Computed values

When CaSnO3(010) [Pnma] with a Sb(01-15) [R-3m] overlayer is calculated with r2SCAN+rVV10 (remark: this method failed a lab check: work of separation), the work of separation is 0.563 J/m².
We ran r2SCAN+rVV10 on Pb(001) on B-ended AlB2(0001) (aluminium diboride structure) and found that its work of separation is 1.27 J/m², its work of adhesion (at most twice the metal's surface energy) is 0.93 J/m², its contact angle is 0 degrees and its spacing is 2.39 Å.
When Cmcm SrSn(010) on P63mc AlN(11-20), fit 2 is calculated with r2SCAN+rVV10 (remark: this method failed a lab check: work of separation), the work of separation is 0.743 J/m².
We ran r2SCAN+rVV10 on TiCoSb(110) [F-43m] with a BN(110) [F-43m] overlayer and found that its work of separation is 1.09 J/m², its shortest distance across is 1.97 Å and its interface dipole is 1.12 eV.
We ran r2SCAN+rVV10 on Fe(110) on Sr-ended SrVO3(001) (cubic perovskite structure) and found that its work of separation is 1.26 J/m², its work of adhesion (at most twice the metal's surface energy) is 1.26 J/m², its contact angle is 124 degrees and its spacing is 2.74 Å.
We ran r2SCAN+rVV10 on P21/m TaSe3(10-1) on I4/mmm Ba2ZnN2(101) (remark: this method failed a lab check: work of separation) and found that its work of separation is 0.67 J/m².
We ran r2SCAN+rVV10 on Rb3AuO(110) [Pm-3m] with a Pb2O3(100) [P2_1/c] overlayer and found that its work of separation is 0.48 J/m² and its shortest distance across is 2.78 Å.
When SrS2(001) [I4/mcm] with a LiF(100) [Fm-3m] overlayer, coincidence cell 3 is calculated with r2SCAN+rVV10, the work of separation is 0.166 J/m², the shortest distance across is 2.73 Å and the interface dipole is -0.384 eV.
When GaAs(110) [F-43m] with a La2Zr2O7(110) [Fd-3m] overlayer is calculated with r2SCAN+rVV10, the work of separation is 0.822 J/m², the shortest distance across is 1.90 Å and the interface dipole is -1.84 eV.
We ran r2SCAN+rVV10 on PbZrO3(001) [Pbam] with a PbF4(001) [I4/mmm] overlayer and found that its work of separation is 1.19 J/m² and its shortest distance across is 2.08 Å.
We ran r2SCAN+rVV10 on Y2O3(110) [Ia-3] with an AlP(110) [F-43m] overlayer and found that its work of separation is 2.09 J/m², its shortest distance across is 1.79 Å and its interface dipole is 3.26 eV.
We ran r2SCAN+rVV10 on Ta2Te3(20-1) [C2/m] with a LaSn3(100) [Pm-3m] overlayer and found that its work of separation is 1.00 J/m², its shortest distance across is 3.16 Å and its contact potential is -1.60 eV.
When Rh2S3(100) [Pbcn] with a CdSiAs2(101) [I-42d] overlayer is calculated with r2SCAN+rVV10, the work of separation is 0.68 J/m², the shortest distance across is 2.44 Å and the interface dipole is -0.31 eV.
When ZnS(10-10) [P6_3mc] [4H polytype] with a Cu2MgSiS4(010) [Pmn2_1] overlayer is calculated with r2SCAN+rVV10, the work of separation is 0.553 J/m², the shortest distance across is 2.29 Å and the interface dipole is -0.320 eV.
When Pm-3m ScAl3(100) on C2/c LaNbO4(010) is calculated with r2SCAN+rVV10 (remark: this method failed a lab check: work of separation), the work of separation is 1.16 J/m².
We ran r2SCAN+rVV10 on In2Se3(10-10) [P6_1] with an Ag2GeS3(100) [Cmc2_1] overlayer and found that its work of separation is 0.60 J/m², its shortest distance across is 2.58 Å and its interface dipole is -0.31 eV.